Calculated properties

compound  symmetry  case  functional  remark  result
Mg2RhBi  P4/mmm  -  DFT (r2SCAN)  -  ε$_{2}$ at 3 eV excluding the intraband (Drude) term 7.1; ε$_{2}$ at 5 eV excluding the intraband (Drude) term 5.8
orthorhombic LaRhPdAu  Pmmm  -  DFT (r2SCAN)  -  real part of the dielectric function at 633 nm 15; Im(ε) at 633 nm 24
tetragonal EuB$_{2}$C$_{2}$  I4/mcm  -  DFT (r2SCAN)  -  average volume per atom 11.1 A^3/atom
trigonal Ca$_{2}$MgAg$_{3}$  P$\bar{3}$m1  (10$\bar{1}$0)-oriented surface, 8.7 Å slab  vdW-DF2  doubtful  density of states within about 0.2 eV of the Fermi energy 0.567 states/eV per atom
Fe2Co5Ge  Pbam  (100) surface, 4.9 Å film  DFT-PBEsol  -  γ$_{surf}$ 2.61 J/m²
tetragonal magnesium germanium nitride (MgGeN$_{2}$)  I$\bar{4}$2d  -  DFT (r2SCAN)  -  ΔH$_{f}$ -0.71 eV atom⁻¹
cubic ZrV$_{4}$W  F$\bar{4}$3m  at 3 GPa  HISS  -  wavenumber of the lowest-lying optical phonon at the Brillouin zone centre (negative if imaginary) 165.2 cm^-1
trigonal BaCaAg$_{2}$Sb$_{2}$  P$\bar{3}$m1  (10$\bar{1}$0)-oriented surface, top layer half a layer of BaCa, then AgSb  r2SCAN+rVV10  -  γ$_{surf}$ 0.98 J/m²
tetragonal CaLa$_{3}$Zn$_{2}$  P4/mmm  -  DFT (r2SCAN)  -  computed band gap 0.00 eV
NaLaHfO4  P4/nmm  -  DFT (r2SCAN)  -  average volume per atom 14.9 A^3/atom
cubic Ti$_{2}$CuZn  Fm$\bar{3}$m  -  DFT (r2SCAN)  -  ε$_{2}$ at 0.5 eV excluding the intraband (Drude) term 32; ε$_{2}$ at 0.75 eV excluding the intraband (Drude) term 28; ε$_{2}$ at 1 eV excluding the intraband (Drude) term 19; ε$_{2}$ at 1.25 eV excluding the intraband (Drude) term 20; ε$_{2}$ at 1.5 eV excluding the intraband (Drude) term 19; ε$_{2}$ at 2 eV excluding the intraband (Drude) term 18
rhombohedral Ca$_{2}$NI  R$\bar{3}$m  -  r2SCAN+rVV10  -  total magnetic moment per atom 0.00 Bohr magnetons per atom
cubic RhSbSe  P2$_{1}$3  -  PBEsol, with HSE06's band energies  not converged  hole momentum relaxation time 79 fs; μ$_{h}$ (best axis, full matrix elements) 400 cm2/V·s; product of the hole mobility and the 3/2 power of the relative DOS effective mass 550 cm2/V·s
orthorhombic Ca$_{4}$Ga$_{3}$Al  Pmm2  -  DFT (r2SCAN)  -  Ca 3d partial density of states at the Fermi level per eV per Ca atom 0.33; Ga 4s partial density of states at the Fermi level per eV per Ga atom 0.019; Ga 4p partial density of states at the Fermi level per eV per Ga atom 0.49; Al 3p partial density of states at the Fermi level per eV per Al atom 0.49
cubic Co$_{2}$GaGe  Fm$\bar{3}$m  -  DFT (r2SCAN)  -  modulus of elasticity in shear 57 GPa; E-modulus 154 GPa
rhombohedral Ti$_{2}$TaMo$_{2}$  R$\bar{3}$m  -  DFT (r2SCAN)  -  Ti 3d partial density of states at the Fermi level per eV per Ti atom 1.35; Ta 5d partial density of states at the Fermi level per eV per Ta atom 0.69; Mo 4d partial density of states at the Fermi level per eV per Mo atom 0.70
monoclinic Ta$_{2}$V$_{3}$P$_{2}$  C2/m  -  DFT (r2SCAN)  -  free-carrier plasma energy without interband screening 3.36 eV; lowest of the three principal unscreened plasma energies 3.18 eV; lowest bulk plasmon energy 21.76 eV; −Re(ε)/Im(ε) at a wavelength of 633 nm 0.01; absorptance averaged over the solar spectrum in the opaque limit 41 %; visible light transmission (VLT) through a 10 nm film 21 %
monoclinic Sr$_{3}$TaO$_{5}$  P2$_{1}$  -  DFT (r2SCAN)  -  density 6.01 g/cm³; signed distance to the hull of all other phases (positive above) 36 meV atom⁻¹; cohesive energy 6.14 eV atom⁻¹
Bi2Al4O9  Pbam  -  Boltzmann equation in r2SCAN  -  wave-like tunneling fraction of the lattice thermal conductivity at room temperature from the Boltzmann transport equation with r2SCAN 5.66 %; highest-to-lowest directional ratio of lattice thermal conductivity κ$_{l}$ at room temperature obtained by solving the BTE with r2SCAN force constants 1.23; lowest directional κ$_{L}$ at room temperature (r2SCAN) 7.72 W/(m K); mean relative phonon linewidth at room temperature (BTE, r2SCAN) 1.19 %; lattice thermal conductivity (κ$_{xx}$ + κ$_{yy}$ + κ$_{zz}$)/3 at room temperature (r2SCAN, BTE) 8.77 W/(m K)
monoclinic LaPd$_{2}$Sn$_{2}$  C2/m  -  DFT (r2SCAN)  -  computed band gap 0.00 eV
monoclinic Ba$_{2}$SrWO$_{6}$  C2/m  +0.75% (010) biaxial strain  DFT-PBEsol  -  strain energy per atom 0.905 meV atom⁻¹; mean in-plane stress σ$_{∥}$ (positive = tensile) 1.464 GPa
hexagonal La$_{3}$Rh$_{2}$PdSn$_{3}$  P$\bar{6}$2m  -  DFT (r2SCAN)  -  ε$_{2}$ at 3 eV excluding the intraband (Drude) term 17; ε$_{2}$ at 5 eV excluding the intraband (Drude) term 9.2
orthorhombic In$_{4}$Se$_{2}$S  Pnnm  temperature: 300, bands: hse06, carriers: electrons, doping: 19  phonons at Γ and the response to a field (r2SCAN+rVV10)  -  static dielectric constant used in AMSET 25.5; effective polar optical phonon energy ħω_po 18 meV
LaSc2Mg  Immm  -  DFT (r2SCAN)  -  C$_{44}$ 12.3 GPa; C$_{55}$ 47.7 GPa; C$_{66}$ 41.1 GPa
orthorhombic CsNa$_{2}$NpO$_{5}$  Immm  -  DFT (r2SCAN)  -  Na quadrupolar coupling magnitude 3.28 MHz; frequency of the uppermost Na NQR line 1.69 MHz; zz component of the Np electric-field-gradient tensor in its principal axis system -50.6 ×10²¹ V/m²; η$_{Q}$(Np) 0.07
tetragonal HfRuPdGa  I$\bar{4}$m2  -  hybrid DFT (HSE06)  -  computed band gap 0.00 eV
Cs3LaNb2O8  P-3m1  -  DFT (r2SCAN)  -  ΔE(VB1–VB2) 0.00 eV
La3Ir2Ga9  Immm  -  DFT (r2SCAN)  -  ε$_{2}$ at 0.5 eV excluding the intraband (Drude) term 65; ε$_{2}$ at 0.75 eV excluding the intraband (Drude) term 44; ε$_{2}$ at 1 eV excluding the intraband (Drude) term 35; ε$_{2}$ at 1.25 eV excluding the intraband (Drude) term 33; ε$_{2}$ at 1.5 eV excluding the intraband (Drude) term 31; ε$_{2}$ at 2 eV excluding the intraband (Drude) term 24
film of InP(110) on CuGaTe$_{2}$(110)  -  -  r2SCAN+rVV10  this method missed its lab check  conduction-band offset (InP minus CuGaTe$_{2}$) -0.43 eV
rhombohedral barium calcium tungstate (Ba$_{2}$CaWO$_{6}$)  R$\bar{3}$  -  DFT (r2SCAN)  -  zz component of the Ba electric-field-gradient tensor in its principal axis system 1.64 ×10²¹ V/m²; η$_{Q}$(Ba) 0.00; Ba quadrupolar coupling magnitude 9.38 MHz; frequency of the uppermost Ba NQR line 4.69 MHz; zz component of the Ca electric-field-gradient tensor in its principal axis system 0.31 ×10²¹ V/m²; η$_{Q}$(Ca) 0.00
monoclinic CsZnPS$_{4}$  P2$_{1}$/m  -  r2SCAN+rVV10 shifted to the HSE06 gap  -  direct optical absorption onset E$_{onset}$ at 1 μm⁻¹ 4.01 eV; computed absorption onset energy minus bandgap 0.60 eV; direct optical absorption onset E$_{onset}$ at 10 μm⁻¹ 4.88 eV; α at 589 nm (direct transitions only) 0.00 per μm; η$_{max}$ of an ideal 0.5 μm thick solar cell (direct transitions only) 0.2 %
beta-calcium metasilicate  P$\bar{1}$  O$_{i}$ center, growth conditions giving the lowest defect formation energy  r2SCAN with HSE06 band edges  -  formation energy with the Fermi level at midgap 2.28 eV